| Compound | Symmetry | Method | Remark | Pugh ratio (K/G) | Longitudinal wave speed c_L [km s⁻¹] | Transverse speed of sound [km s⁻¹] | Average sound velocity [km s⁻¹] | Debye characteristic temperature [K] | Theoretical minimum κ_L [W/mK] |
|---|---|---|---|---|---|---|---|---|---|
| Tb5Sb3 | P63/mcm | r²SCAN+rVV10 | metallic, and in good metals electrons carry most of the heat | 1.74 | 3.85 | 2.20 | 2.44 | 241 | 0.51 |
| ordered Sr2.5Ca2.5Mg | C2/m | r2SCAN | metallic, and in good metals electrons carry most of the heat | 2.22 | 3.43 | 1.82 | 2.03 | 171 | 0.31 |
| KGaSi | P-6m2 | r2SCAN | - | 1.34 | 5.12 | 3.13 | 3.46 | 343 | 0.70 |
| KZnSb | P-6m2 | r²SCAN+rVV10 | - | 1.47 | 3.77 | 2.25 | 2.49 | 237 | 0.47 |
| V2Ni9Ag | P4/mmm | r2SCAN | metallic, and in good metals electrons carry most of the heat | 2.19 | 6.19 | 3.30 | 3.69 | 490 | 1.4 |
| Fe13Si2 | P-1 | r2SCAN | metallic, and in good metals electrons carry most of the heat | 2.29 | 6.00 | 3.15 | 3.53 | 465 | 1.3 |
| Sc2PtAuGa4 | Amm2 | r2SCAN | metallic, and in good metals electrons carry most of the heat | 1.99 | 4.72 | 2.59 | 2.89 | 333 | 0.83 |
| LaYIn | P63/mmc | r2SCAN | metallic, and in good metals electrons carry most of the heat | 1.78 | 3.66 | 2.07 | 2.30 | 219 | 0.44 |